DFT results

Within PBEsol, Sc5Co4Sn (P4/mmm, tetragonal) is found to have a volume of the conventional unit cell of 160.2 Å³, a number of atoms in the cell of 10 and a volume per atom of 16.02 Å³. TiFe2Al (P4/mmm, tetragonal) was studied in PBEsol, where its conventional cell volume equals 47.87 Å³, its number of formula units Z equals 1 and its volume per atom equals 11.97 Å³. TaTi3C2 (Pm, monoclinic) was studied in PBEsol, where its cell volume V (Z = 1) equals 78.20 Å³. chrisstanleyite (Ag2Pd3Se4) was studied in r2SCAN+rVV10, where its unit cell volume equals 343.8 Å³ and its number of atoms in the cell equals 18. Within HSE06, TlY(BO3)2 (R-3, rhombohedral) is found to have a volume of the unit cell (hexagonal axes, Z = 3) of 349.5 Å³. Within LDA, La8As5S3 (R-3m, rhombohedral) is found to have a cell volume V (hexagonal axes) of 1274 Å³ and a number of atoms in the cell of 48. Pd5Au2In (I4/mmm, tetragonal) was studied in r²SCAN, where its volume of the conventional unit cell (16 atoms) equals 256.6 Å³. KPt2Si2 (I4/mmm, tetragonal) was studied in r²SCAN, where its volume of the conventional unit cell equals 190.8 Å³ and its number of atoms in the cell equals 10.